DFT results

r2SCAN predicts that TcGaCa2O6 [P21/c] has a Bader volume averaged over Ca sites of 11.2 Å3, a Bader volume averaged over Ga sites of 6.8 Å3, a Bader volume averaged over Tc sites of 9.5 Å3 and a Bader volume averaged over O sites of 12.2 Å3.

r2SCAN+rVV10 gives wurtz-kesterite SnCdAg2S4 a Bader volume averaged over Ag sites of 22.4 Å3, a Bader volume averaged over Cd sites of 20.3 Å3, a Bader volume averaged over Sn sites of 18.6 Å3 and a Bader volume averaged over S sites of 27.5 Å3.

r2SCAN gives BiSn3Rh4 [Pm] a Bader volume averaged over Rh sites of 19.1 Å3, a Bader volume averaged over Sn sites of 18.5 Å3 and a Bader volume averaged over Bi sites of 21.5 Å3.

r2SCAN gives Zn3Pt2Ba [C2/m] a Bader volume averaged over Ba sites of 26.9 Å3, a Bader volume averaged over Pt sites of 26.4 Å3 and a Bader volume averaged over Zn sites of 14.4 Å3.

r2SCAN gives AuRuLa2 [P4/mmm] a Bader volume averaged over La sites of 21.6 Å3, a Bader volume averaged over Ru sites of 25.8 Å3 and a Bader volume averaged over Au sites of 29.1 Å3.

r2SCAN predicts that Hf4Ru5Al [P4/mmm] has a Bader volume averaged over Hf sites of 12.6 Å3, a Bader volume averaged over Ru sites of 20.9 Å3 and a Bader volume averaged over Al sites of 7.0 Å3.

r2SCAN+rVV10 gives emplectite (CuBiS2) a Bader volume averaged over Bi sites of 23.6 Å3, a Bader volume averaged over Cu sites of 13.4 Å3 and a Bader volume averaged over S sites of 24.6 Å3.

r2SCAN predicts that In2RhCoLa6 [P-1] has a Bader volume averaged over La sites of 27.5 Å3, a Bader volume averaged over Co sites of 21.3 Å3, a Bader volume averaged over Rh sites of 27.2 Å3 and a Bader volume averaged over In sites of 51.1 Å3.

r2SCAN predicts that Sr2CaSbO6 [P21/c] has a Bader volume averaged over Sr sites of 16.9 Å3, a Bader volume averaged over Ca sites of 11.1 Å3, a Bader volume averaged over Sb sites of 8.7 Å3 and a Bader volume averaged over O sites of 15.0 Å3.

r2SCAN predicts that Ti4GaAl5 [P4/m] has a Bader volume averaged over Ti sites of 12.5 Å3, a Bader volume averaged over Ga sites of 21.1 Å3 and a Bader volume averaged over Al sites of 17.3 Å3.

r2SCAN predicts that AuSbS [P213] has a Bader volume averaged over Au sites of 22.6 Å3, a Bader volume averaged over Sb sites of 23.3 Å3 and a Bader volume averaged over S sites of 23.2 Å3.

r2SCAN predicts that Au8Pd6Mg [R-3] has a Bader volume averaged over Mg sites of 5.1 Å3, a Bader volume averaged over Pd sites of 16.8 Å3 and a Bader volume averaged over Au sites of 18.1 Å3.

r2SCAN predicts that Zn4ZrSr [P6/mmm] has a Bader volume averaged over Sr sites of 21.3 Å3, a Bader volume averaged over Zr sites of 15.8 Å3 and a Bader volume averaged over Zn sites of 21.9 Å3.

r2SCAN gives Ga4Pd2Mg3 [C2/m] a Bader volume averaged over Mg sites of 6.5 Å3, a Bader volume averaged over Pd sites of 25.1 Å3 and a Bader volume averaged over Ga sites of 20.6 Å3.

r2SCAN+rVV10 gives C8H6F3N5O2 [P-1] a Bader volume averaged over C sites of 8.2 Å3, a Bader volume averaged over H sites of 4.3 Å3, a Bader volume averaged over O sites of 17.3 Å3, a Bader volume averaged over N sites of 13.4 Å3 and a Bader volume averaged over F sites of 14.5 Å3.

r2SCAN predicts that Nb3CrSe6 [P6322] has a Bader volume averaged over Cr sites of 11.0 Å3, a Bader volume averaged over Nb sites of 14.5 Å3 and a Bader volume averaged over Se sites of 24.8 Å3.

r2SCAN predicts that LaV2Ge2 [I4/mmm] has a Bader volume averaged over La sites of 21.6 Å3, a Bader volume averaged over V sites of 13.9 Å3 and a Bader volume averaged over Ge sites of 23.8 Å3.

r2SCAN gives TlK [Cmce] a Bader volume averaged over K sites of 28.3 Å3 and a Bader volume averaged over Tl sites of 51.9 Å3.

r2SCAN+rVV10 gives C16H11N2OP [P-1] a Bader volume averaged over C sites of 11.0 Å3, a Bader volume averaged over H sites of 6.4 Å3, a Bader volume averaged over P sites of 5.1 Å3, a Bader volume averaged over O sites of 21.0 Å3 and a Bader volume averaged over N sites of 16.5 Å3.

r2SCAN predicts that NaLiS [P4/nmm] has a Bader volume averaged over Na sites of 9.7 Å3, a Bader volume averaged over Li sites of 3.4 Å3 and a Bader volume averaged over S sites of 39.1 Å3.

r2SCAN gives Ba2B2O5 [P-1] a Bader volume averaged over Ba sites of 25.5 Å3, a Bader volume averaged over B sites of 1.8 Å3 and a Bader volume averaged over O sites of 17.4 Å3.

r2SCAN+rVV10 predicts that PdN2F2 [C2/m] has a Bader volume averaged over Pd sites of 17.3 Å3, a Bader volume averaged over N sites of 16.5 Å3 and a Bader volume averaged over F sites of 13.8 Å3.

r2SCAN predicts that Y12Co5Al [Immm] has a Bader volume averaged over Y sites of 20.6 Å3, a Bader volume averaged over Co sites of 28.1 Å3 and a Bader volume averaged over Al sites of 44.2 Å3.

r2SCAN gives Ba2Au3Zn4Al [P-4m2] a Bader volume averaged over Ba sites of 25.9 Å3, a Bader volume averaged over Au sites of 28.1 Å3, a Bader volume averaged over Zn sites of 17.8 Å3 and a Bader volume averaged over Al sites of 17.9 Å3.